Calculated properties

| crystal | space group | system | method | remark | result |
|---|---|---|---|---|---|
| Mn₂Ga₂Se₅ | #164 | absolute temperature 600 K | r2SCAN+rVV10 | - | ω at 50% κph accumulation (100 nm grains) 52 cm⁻¹; ω at 90% κph accumulation (100 nm grains) 105 cm⁻¹ |
| RbBiCrCl₆ | #5 | - | r2SCAN+U+rVV10 | - | mean Bader effective charge QB of Rb 0.89 e; mean Bader effective charge QB of Bi 1.76 e; mean Bader effective charge QB of Cr 1.40 e; mean Bader effective charge QB of Cl -0.67 e |
| ScInN₂ | #99 | neutral In monovacancy (VIn) (site 1 of 3), calculated in a cell of 48 atoms | GGA-PBEsol | doubtful | net spin magnetic moment per cell 0.407 μ_B; highest spin magnetic moment among all atomic sites 0.059 μ_B |
| InAl₄PAs₄ | #160 | - | r²SCAN | - | formation energy from the elements -0.58 eV atom⁻¹ |
| ScRh₂IrB | #123 | - | r²SCAN | - | asymmetry parameter of the electric field gradient at B 0.00 |
| hexagonal lanthanum(III) oxide | #164 | H-Zr pair (Hᵢ–Zr_La) | PBE0 | - | metastable acceptor ionization energy (0/−1) 5.32 eV; metastable (−1/−2) defect level above the top of the valence band 5.22 eV |
| ZrCo₂Ga₃ | #191 | - | r²SCAN | metallic, and in good metals electrons carry most of the heat | Pugh ratio (K/G) 1.66; vl 5.78 km/s; transverse wave speed cT 3.34 km/s; average sound speed v_avg 3.71 km/s; characteristic Debye temperature Θ 455 K; minimum lattice contribution to the thermal conductivity 1.2 W/(m K) |
| PaAgSbN | P4/nmm | - | r²SCAN | - | reflectance at 450 nm 52 %; reflectance at 550 nm 51 %; reflectance at 633 nm 52 %; reflectance at 650 nm 51 % |
| MoCo₅ | #189 | - | r²SCAN | - | color coordinate L* 83; a* 0.00; b* coordinate in CIELAB colour space -1; C* 1 |
| ErOsB4 | Pbam | - | r²SCAN | - | color coordinate L* 69; a* 1; b* coordinate in CIELAB colour space -2; C* 2 |
| MoNi₉Al₂ | #123 | - | r²SCAN | metallic, and in good metals electrons carry most of the heat | Pugh ratio (K/G) 2.10; vl 6.51 km/s; transverse wave speed cT 3.51 km/s; average sound speed v_avg 3.92 km/s; characteristic Debye temperature Θ 523 K; minimum lattice contribution to the thermal conductivity 1.5 W/(m K) |
| C9H5N | P-1 | at 1 GPa | HSE06+D3(BJ) | - | computed band gap Eg 3.74 eV |
| Ca₃NiCu₂Al₆ | #166 | - | r²SCAN | - | bulk modulus 79 GPa |
| γ-manganese monosulfide | #186 | under 1 GPa pressure | GGA-PBEsol | not the ground state | orbital contribution to the magnetic moment of the most magnetic element 0.005 μ_B |
| Mg₂Rh₄SnGe | #123 | - | r²SCAN | - | D(EF) with spin-orbit interaction 0.38 per eV per atom |
| Hf₂Ir₃In₂ | #166 | - | r²SCAN | - | Hf 5d contribution to N(EF) in states per eV per Hf atom 0.21; Ir 5d contribution to N(EF) in states per eV per Ir atom 0.19; In 5s contribution to N(EF) in states per eV per In atom 0.035; In 5p contribution to N(EF) in states per eV per In atom 0.17 |
| TlAl(BO₃)₂ | #148 | - | r²SCAN | - | hull distance 0.0 meV atom⁻¹; E_coh 5.86 eV atom⁻¹; D_calc 6.06 g/cm3; SOC-corrected formation energy -2.335 eV atom⁻¹ |
| antimony oxysulfide | #129 | - | r2SCAN+rVV10 | - | EFG Vzz (O) -1.30 ×10²¹ V/m²; asymmetry parameter of the electric field gradient at O 0.00; magnitude of the O quadrupole coupling constant 0.804 MHz; frequency of the uppermost O NQR line 0.241 MHz |
| In₂PbZrO₆ | #146 | at the lattice parameters of Sc₂PbZrO₆ | G0W0+BSE | - | binding energy Eb of the lowest-energy direct exciton 0.584 eV; excitation energy of the lowest-lying bright excitonic state 3.932 eV; onset of the high-absorption region (α ≥ 10/μm) 3.816 eV; reflectance (589 nm) 15.96 %; refractive index at a wavelength of 589 nm 2.330 |
| PdAu₃Al | #12 | - | r²SCAN | - | ε2 at 0.5 eV excluding the intraband (Drude) term 135; ε2 at 0.75 eV excluding the intraband (Drude) term 77; ε2 at 1 eV excluding the intraband (Drude) term 40; ε2 at 1.25 eV excluding the intraband (Drude) term 25; ε2 at 1.5 eV excluding the intraband (Drude) term 16; ε2 at 2 eV excluding the intraband (Drude) term 11 |
| Ba₃OTe₂ | #62 | absolute temperature 300 K | r2SCAN+rVV10 | - | ω at 50% κph accumulation (100 nm grains) 40 cm⁻¹; ω at 90% κph accumulation (100 nm grains) 111 cm⁻¹ |
| TaV₅Mo₄ | #123 | - | r²SCAN | metallic, and in good metals electrons carry most of the heat | Pugh ratio (K/G) 4.80; vl 5.56 km/s; transverse wave speed cT 2.25 km/s; average sound speed v_avg 2.54 km/s; characteristic Debye temperature Θ 310 K; minimum lattice contribution to the thermal conductivity 0.94 W/(m K) |
| Ca₃SiN₃ | #148 | at the lattice parameters of Sr₃SiN₃ | SCAN | - | computed smallest direct gap 0.922 eV |
| wurtzite-derived beryllium silicon nitride(010) slab | - | top layer BeSiN₂, then BeSiN₂ | r²SCAN | - | E_surf 2.57 J/m² |